Simulation summary

Crystal	Symmetry	Method	Theoretical direct band gap [eV]
K2InPuBr6	P2_1/c, no. 14	DFT-HSE06	2.66